tetragonal La₂PdZnAs₂O₂ (P4̄m2); PBEsol+DMFT; electronic heat capacity coefficient γ 10.096 mJ/(mol K²)
tetragonal BaVNiP₂ (I4̄m2), (110) biaxial strain, ε∥ = +1.6%, ε⊥ = 0; PBEsol+DMFT; electronic heat capacity coefficient γ 29.870 mJ/(mol K²)